Calculated properties

Formula & Symmetry & System & Method & Remark & Result \\
\hline
La2Ni2AsP & P-6m2 & (11-20) surface, 6.1 Å film & DFT-HSE06 & doubtful: this k-mesh is coarse for a metal & surface ionization potential (IP) 3.53 eV \\
Dy$_2$OS$_2$ & No. 62 & antisite S on the O sublattice (SO) & r2SCAN with HSE06 band edges & further charges may be stable; 4f levels left out & charge-state transition level (0/+2) referenced to the VBM 0.99 eV; charge-state transition level (0/+2) under the CBM 2.13 eV \\
perovskite H$_3$LiNi & - & - & DFT-r2SCAN & - & real dielectric function ε$_1$(633 nm) -14; optical dielectric constant (imaginary part, 633 nm) 16 \\
Ag2CdSnS4 & I-42m & S vacancy & r2SCAN+rVV10 with HSE06 band edges & - & charge-state transition level (0/+2) referenced to the VBM 0.28 eV; charge-state transition level (0/+2) under the CBM 1.03 eV \\
Ba$_2$Bi$_2$O$_5$(10$\bar{1}$) [P2$_1$/c]/AlP(110) [F$\bar{4}$3m] & - & - & r2SCAN+rVV10 & - & work of separation W$_{sep}$ 0.49 J m-2; shortest nearest-neighbor distance across the interface 1.77 Å; interface dipole Δ -1.42 eV \\
AlAu$_4$Ga$_3$La$_2$ & No. 115 & neutral La vacancy (VLa), μ_La at the La-rich limit & DFT-r2SCAN & - & ΔE$_f$ 4.25 eV \\
HfIrAl & Pnma & - & DFT-r2SCAN & - & interband ε$_2$ at 3 eV 19; interband ε$_2$ at 5 eV 10 \\
Ba$_2$BiInO$_6$ & No. 225 & p-type transport & r2SCAN + SOC & The undoped crystal's own electrons and holes change the coefficient by 10 μV/K or more up to 10¹⁹ per cm³ at 300 K, up to 10²⁰ at 600 K and up to 10²¹ at 900 K, and the second set's often at heavier doping and lower temperature too. Those values, of which some even have their sign reversed, hang on the gap, and on giving electrons and holes the same relaxation time. r2SCAN usually makes a gap too narrow. HSE06 gives these bands a gap of 0.89 eV & (S²σ/τ)_max at room temperature 35 ×10¹⁰ W/(m K² s); (S²σ/τ)_max at T = 600 K 65 ×10¹⁰ W/(m K² s); (S²σ/τ)_max at T = 900 K 68 ×10¹⁰ W/(m K² s) \\
zirconium titanate & No. 1 & - & DFT-r2SCAN & signs depend on the cell's orientation & piezoelectric stress coefficient e$_{31}$ -0.45 C m⁻²; piezoelectric stress coefficient e$_{32}$ -0.51 C m⁻²; piezoelectric stress coefficient e$_{33}$ -0.18 C m⁻²; piezoelectric stress coefficient e$_{34}$ -0.05 C m⁻²; piezoelectric stress coefficient e$_{35}$ -0.08 C m⁻²; piezoelectric stress coefficient e$_{36}$ 0.35 C m⁻² \\
AuCdSb & No. 216 & free carriers (electrons) & HSE06 + SOC & - & thermoelectric power (TEP) at room temperature with doping of 1e+18 per cubic centimetre 4 μV/K; thermoelectric power (TEP) at room temperature with doping of 1e+19 per cubic centimetre 4 μV/K; thermoelectric power (TEP) at room temperature with doping of 1e+20 per cubic centimetre 4 μV/K; thermoelectric power (TEP) at room temperature with doping of 1e+21 per cubic centimetre 2 μV/K \\
GdCuO2 & P63/mmc & - & DFT-PBEsol & - & wavenumber of the most intense infrared band 298 cm^-1; integrated IR intensity (strongest peak) 1318 km/mol; ΣI_IR 2144 km/mol; frequency of the highest polar LO mode 702 cm^-1 \\
AuO$_2$Y & No. 194 & temperature: 300 & Boltzmann equation in PET-MAD, on a structure that the potential relaxed and DFT didn't & - & mean lattice thermal conductivity κ$_L$ at room temperature (BTE, machine learning potential) 14.59 W m-1 K-1; lattice thermal conductivity along the most conductive direction at room temperature from the Boltzmann transport equation with a machine-learned potential 18.50 W m-1 K-1; smallest eigenvalue of κ$_{lat}$ (ML potential, phonon BTE, T = 300 K) 12.63 W m-1 K-1; max-to-min anisotropy ratio of the phonon thermal conductivity at room temperature from BTE calculations with a machine-learned force field 1.46; average isotopically pure lattice thermal conductivity at room temperature (BTE, machine-learning potential) 14.60 W m-1 K-1; average phonon linewidth-to-frequency ratio at room temperature from the Boltzmann transport equation with a machine-learned interatomic potential 1.70 % \\
anhydrous cadmium sulfate & No. 63 & - & DFT-r2SCAN & - & bulk-to-shear modulus ratio 2.15; longitudinal speed of sound 4.82 km s⁻¹; S-wave velocity V$_S$ 2.58 km s⁻¹; average speed of sound 2.88 km s⁻¹; T$_{Debye}$ 364 K; κ$_L$,min 1.0 W m-1 K-1 \\
arsenic dioxide & No. 62 & interstitial H atom (H$_{\mathrm{i}}$), Δμ at the growth limit of lowest defect ΔH$_f$ & r2SCAN+rVV10 with HSE06 band edges & - & E$_{form}$ at the VBM (q = +1) -1.54 eV; E$_{form}$ at the VBM (q = 0) 2.04 eV; E$_{form}$ at the VBM (q = -1) 4.38 eV \\
Cu$_3$LaSc & No. 63 & - & DFT-r2SCAN & - & bare Drude plasma energy 3.77 eV; minimum principal-axis bare plasma energy ħω_p,min 3.05 eV; lowest plasmon energy 12.26 eV; −ε$_1$/ε$_2$ at 633 nm 1.1; solar absorptance of an opaque sample 33 %; visible light transmittance of a 10 nm film 45 % \\
AgCs$_2$S$_4$Ta & No. 70 & p-type transport & r2SCAN + SOC & - & thermoelectric power (TEP) at 600 K with doping of 1e+18 per cubic centimetre 754 μV/K; thermoelectric power (TEP) at 600 K with doping of 1e+19 per cubic centimetre 556 μV/K; thermoelectric power (TEP) at 600 K with doping of 1e+20 per cubic centimetre 358 μV/K; thermoelectric power (TEP) at 600 K with doping of 1e+21 per cubic centimetre 162 μV/K \\
C14H19NO5 & P1 & - & r2SCAN+rVV10 & - & stiffness matrix element C$_{11}$ 25.7 GPa; stiffness matrix element C$_{12}$ 11.1 GPa; stiffness matrix element C$_{13}$ 6.5 GPa; stiffness matrix element C$_{22}$ 16.6 GPa; stiffness matrix element C$_{23}$ 6.0 GPa; stiffness matrix element C$_{33}$ 23.3 GPa \\
(0001) rhombohedral diantimony tritelluride surface & No. 166 & outermost layer Te, subsurface Sb, from the bulk band edges & DFT-HSE06 & - & E$_{vac}$ − E$_{CBM}$ 4.28 eV \\
C$_5$H$_7$N$_9$ & No. 7 & - & r2SCAN+rVV10 & - & formation energy per atom 0.06 eV/atom \\
AcN$_3$Np & No. 167 & - & DFT-r2SCAN & - & mass density 10.9 g/cm³ \\
YPt2Zn3 & Imm2 & - & DFT-r2SCAN & - & density of states within about 0.2 eV of the Fermi energy 0.338 states/eV per atom; direction-averaged Drude plasma frequency 4.036 eV; ρ$_{0λ}$ averaged over transport directions 18.47 10⁻¹⁶ Ω m² \\
Br$_5$CoCs$_3$ & No. 140 & - & r2SCAN+U+rVV10 & - & Cs 5p orbital occupancy per atom 6.0; normalized first moment of the occupied Cs 5p projected density of states about the VBM -6.69 eV; Co 3d orbital occupancy per atom 7.3; normalized first moment of the occupied Co 3d projected density of states about the VBM -3.21 eV; Br 4p orbital occupancy per atom 5.7; normalized first moment of the occupied Br 4p projected density of states about the VBM -1.20 eV \\
monolayer MoS2 on Zn(0001) & - & - & r2SCAN+rVV10 with HSE06 band edges & this method failed a lab check: a barrier's change between two contacts, against spectra & n-type Schottky barrier 0.423 eV; p-type Schottky barrier 1.65 eV \\
Ce$_4$NaS$_5$ & No. 87 & - & DFT-r2SCAN & - & Ce 5d PDOS at E$_F$ (states/eV/Ce atom) 0.74; Ce 4f PDOS at E$_F$ (states/eV/Ce atom) 0.55; S 3p PDOS at E$_F$ (states/eV/S atom) 0.036 \\